First-principles data

r2SCAN predicts that orthorhombic Mg$_{2}$GaSi (space group Amm2) has an avg. Bader vol. (Mg) of 6.8 Å³, an avg. Bader vol. (Ga) of 30.1 Å³ and an avg. Bader vol. (Si) of 33.0 Å³. r2SCAN gives BaPd2Ga3 (space group Cmcm) an avg. Bader vol. (Ba) of 26.4 Å³, an avg. Bader vol. (Pd) of 20.4 Å³ and an avg. Bader vol. (Ga) of 17.8 Å³.